Formula, Symmetry, Method, Mean hole mass [mₑ]
In2(CN2)3, R-3c, "r²SCAN, averaged at 300 K, over all directions", 2.85